Simulation summary

Compound & Space group & experimental value & Method & Result \\
\hline
Br3InSn & R3c, rhombohedral & - & r2SCAN+rVV10 & theoretical density 4.65 g/cm3; energy above the lowest-energy combination of other phases 48 meV/atom; E_coh 2.87 eV atom⁻¹ \\
Chevrel phase EuMo6S8 & - & - & DFT (PBE) & theoretical density 5.79 g/cm3; energy above the lowest-energy combination of other phases -8 meV/atom; E_coh 5.21 eV atom⁻¹; electronic DOS g(EF) 0.83 per eV per atom \\
BrCrI4Rb2 & I4mm, tetragonal & - & r2SCAN+U & theoretical density 3.88 g/cm3; energy above the lowest-energy combination of other phases 57 meV/atom \\
BMo & I41/amd, tetragonal & density 8.65 g/cm³ (α), a = 3.103, c = 16.95 Å (B_g (BMo type)) & DFT (PBEsol) & theoretical density 8.711 g/cm3; average nearest-neighbor distance ⟨dNN⟩ 2.084 Å; cell length a 3.104 Å; lattice parameter c 16.90 Å; Mo-site bond length averaged over the 7 nearest neighbours 2.337 Å \\
Cu2GdLuSe4 & P2/m, monoclinic & - & r2SCAN+rVV10 & theoretical density 7.11 g/cm3; energy above the lowest-energy combination of other phases 11 meV/atom; E_coh 4.88 eV atom⁻¹ \\
Cs5Ni4O9 & Immm, orthorhombic & - & r2SCAN meta-GGA & theoretical density 4.24 g/cm3; energy above the lowest-energy combination of other phases 59 meV/atom; E_coh 3.89 eV atom⁻¹; electronic DOS g(EF) 0.19 per eV per atom \\
NbO4V & I-4, tetragonal & - & r2SCAN+rVV10 & theoretical density 5.24 g/cm3; energy above the lowest-energy combination of other phases 11 meV/atom; E_coh 6.70 eV atom⁻¹ \\
Li2RhCu & P-6m2 & - & r2SCAN meta-GGA & theoretical density 5.80 g/cm3; energy above the lowest-energy combination of other phases 49 meV/atom; E_coh 3.19 eV atom⁻¹; electronic DOS g(EF) 0.46 per eV per atom \\